Simulation summary

r²SCAN predicts that Gd2HfO5 (C2/c) has an energy above hull of 60 meV/atom, a cohesive energy of 7.30 eV/atom, a density of 8.20 g/cm³ and a formation energy with spin-orbit coupling of -3.720 eV/atom.